Computed values

According to r²SCAN+rVV10, rhombohedral RbLaO₂ (10-14) with a cubic YB₁₂ (100) overlayer has a shortest interatomic distance across the interface of 1.39 Å and an interface dipole (ID) of 4.01 eV.
According to r²SCAN+rVV10, a neutral selenium vacancy defect in trigonal InGeSe₃ (No. 162) (Se-rich) has an unrelaxed defect formation energy of 2.41 eV and a ΔM_net of 0.0 μ_B.
At the r²SCAN+rVV10 level, trigonal Nb₃ICl₇ (No. 156) shows a niobium phonon band centre of 211 cm⁻¹, an iodine phonon band centre of 126 cm⁻¹ and a chlorine phonon band centre of 208 cm⁻¹.
According to r²SCAN, D023-ZrGa₃ (No. 139) has an average on-site force constant of Zr of 188 N/m and an average on-site force constant of Ga of 95 N/m.
At the HSE06+SOC level, free holes in monoclinic ordered In₀.₁₂₅Al₀.₈₇₅N (No. 8) shows a thermoelectric power (TEP) at 300 K with doping of 1e+18 per cubic centimetre of 656 uV/K, a thermoelectric power (TEP) at 300 K with doping of 1e+19 per cubic centimetre of 460 uV/K, a thermoelectric power (TEP) at 300 K with doping of 1e+20 per cubic centimetre of 273 uV/K and a thermoelectric power (TEP) at 300 K with doping of 1e+21 per cubic centimetre of 130 uV/K.
At the r²SCAN level, Ce5CmN6 (C2/m) shows a ΔH_f of -1.68 eV/atom.
According to r²SCAN+rVV10, monoclinic LaTaO₄ (100) with an orthorhombic Sb₂Se₃ (100) overlayer has a work of separation (WoS) of 0.356 J m-2, a shortest interatomic distance across the interface of 2.07 Å and an interface dipole (ID) of 0.597 eV.
According to r²SCAN, β-Cd₃TeO₆ has an elastic constant C11 of 190 GPa, an elastic constant C12 of 92.7 GPa, an elastic constant C13 of 98.4 GPa, an elastic constant C33 of 172 GPa, an elastic constant C44 of 40.8 GPa and an elastic constant C14 of -2.3 GPa.
At the r²SCAN+rVV10 level, rhombohedral ordered YTe₀.₅S₀.₅ (No. 166) shows an elastic constant C11 of 132 GPa, an elastic constant C12 of 51.7 GPa, an elastic constant C13 of 57.2 GPa, an elastic constant C33 of 135 GPa, an elastic constant C44 of 62.1 GPa and an elastic constant C14 of 27.7 GPa.
According to HSE, a sulfur-for-nitrogen substitution in melt-quenched amorphous Si–N–O (40 at.% Si, 40 at.% N and 20 at.% O) (mean over sites) (remark: this method missed its lab check in oxides; a learned potential made the glass; only 2 of 6 sites gave a value) has an ε_vert(+1→0) − E_VBM of 4.72 eV and a vertical transition level (+1 → 0), depth below the conduction band minimum of 0.24 eV.
According to r²SCAN+SOC, tetragonal YB₄ (No. 127) (remark: The undoped crystal's own electrons and holes change the coefficient by 10 μV/K or more up to 10²¹ per cm³ at 300 K, up to 10²¹ at 600 K and up to 10²¹ at 900 K, and the second set's often at heavier doping and lower temperature too. Those values hang on the overlap, and on giving electrons and holes the same relaxation time. r2SCAN can close a real gap. HSE06 gives these bands no gap) has a S (undoped, 300 K) of 2 uV/K, a S (undoped, 600 K) of 2 uV/K and a S (undoped, 900 K) of 2 uV/K.
According to r²SCAN, orthorhombic BaMg₂In₃ (No. 63) has a maximum ρλ over the transport axes of 29.1 ×10⁻¹⁶ Ω m².